Formula, Symmetry, Theory, Result
InSeS, Cm, MACE-MPA-0+D3(BJ) (machine-learned potential), volume of the conventional unit cell 290.2 Å³; number of formula units Z 4
BeAgAuGeO4, I-4, PBEsol, volume of the conventional unit cell 188.1 Å³; number of formula units Z 2; volume per atom 11.76 Å³
La2ScAlO6 (lanthanum scandium aluminum oxide), Fm-3m, PBE, volume of the conventional unit cell (Z = 4) 486.8 Å³; volume per atom 12.17 Å³
PtNi2Si4 (platinum nickel silicide), R-3m, PBEsol, volume of the conventional unit cell (hexagonal axes) 283.5 Å³; number of atoms in the cell 21; volume per atom 13.50 Å³
CdGe2SnO5, P3m1, rVV10, volume of the conventional unit cell (Z = 1) 135.7 Å³
Cu4AuSn intermetallic, C2, r2SCAN, volume of the conventional unit cell 170.6 Å³; number of formula units Z 2
LiBaBiTe (lithium barium bismuth telluride), I4/mmm, r2SCAN+rVV10, volume of the conventional unit cell 507.0 Å³; number of atoms in the cell 16
Cr6B (chromium boride), Cmcm, r2SCAN, volume of the conventional unit cell 332.1 Å³; number of atoms in the cell 28